First-principles data

formula, symmetry, method, result
cubic LiCo2Si, Fm-3m, SCAN, volume of the conventional unit cell 155.9 Å³; number of atoms in the cell 16; volume per atom 9.744 Å³
tetragonal Tl2Pb2CuO6, I4/mmm, r²SCAN, volume of the conventional unit cell 328.4 Å³; number of formula units Z 2
trigonal MoSeTe, P3m1, PET-OMat-S+D3(BJ) (machine-learned potential), volume of the conventional unit cell 262.7 Å³; number of formula units Z 4
tetragonal SZO, P4mm, GGA-PBEsol, volume of the conventional unit cell (5 atoms) 70.99 Å³; volume per atom 14.20 Å³
tetragonal CaPdGa2Pb, I4mm, HSE, volume of the conventional unit cell (Z = 2) 220.9 Å³
tetragonal HfRu5Ga4, P4/mmm, r²SCAN, volume of the conventional unit cell (10 atoms) 141.9 Å³; volume per atom 14.19 Å³
tetragonal Ni3InAl2, P4/mmm, GGA-PBEsol, volume of the conventional unit cell 76.74 Å³; number of atoms in the cell 6
Pt2GeSi, P4/mmm, r²SCAN, volume of the conventional unit cell 60.04 Å³; number of formula units Z 1
BaCa2Br6, P-31m, GGA-PBE, volume of the conventional unit cell (9 atoms) 379.3 Å³
cubic Mn3CrPt12, Im-3m, r²SCAN, volume of the conventional unit cell 477.3 Å³; number of atoms in the cell 32
tetragonal Pb4CdS5, I4, r²SCAN, volume of the conventional unit cell 510.9 Å³; number of formula units Z 2
cubic SrZn13, Fm-3c, MACE-MPA-0 (machine-learned potential), volume of the conventional unit cell 1855 Å³; number of formula units Z 8
TiZrW2Si2, I4mm, N12, volume of the conventional unit cell 194.5 Å³; number of atoms in the cell 12
tetragonal Ba2CuIrO6, I4/mmm, r²SCAN, volume of the conventional unit cell 265.6 Å³; number of formula units Z 2
monoclinic BiSbI, Cm, DFT-LDA, volume of the conventional unit cell (24 atoms) 820.9 Å³
Fe4CuAl5, P4/m, r²SCAN, volume of the conventional unit cell 125.7 Å³; number of atoms in the cell 10
trigonal BaSm2O3, P-3m1, MACE-MPA-0 (machine-learned potential), volume of the conventional unit cell 101.8 Å³; number of atoms in the cell 6
monoclinic LuCuS2, C2/m, r2SCAN+rVV10, volume of the conventional unit cell (32 atoms) 611.8 Å³; volume per atom 19.12 Å³
rhombohedral LiLuSe2, R-3m, r²SCAN, "volume of the conventional unit cell (hexagonal axes, 12 atoms) 266.2 Å³"
orthorhombic strontium yttrium oxide, Cmcm, PET-OMAD-S+D3(BJ) (machine-learned potential), volume of the conventional unit cell 398.8 Å³; number of atoms in the cell 28
tetragonal B4P3Bi, I-42m, GFN1-xTB (tight binding), volume of the conventional unit cell 217.2 Å³; number of formula units Z 2; volume per atom 13.57 Å³
monoclinic Hf2SSeTe2, Pm, optB88-vdW, volume of the conventional unit cell 165.5 Å³; number of formula units Z 1
Na2Cd2O3, Imma, r2SCAN+U, volume of the conventional unit cell 423.9 Å³; number of atoms in the cell 28; volume per atom 15.14 Å³
rhombohedral TaZr3N4, R-3m, PET-OMat-S (machine-learned potential), volume of the conventional unit cell (hexagonal axes) 282.1 Å³; number of formula units Z 3